Calculated properties

DFT (r2SCAN) run on monoclinic LaN2 (C2/c, No. 15) finished: electric field gradient Vzz at the N site = 2.02 10²¹ V/m², field-gradient asymmetry (Vxx − Vyy)/Vzz at the N nucleus = 0.69, upper NQR transition frequency ν_+ of ¹⁴N = 0.921 MHz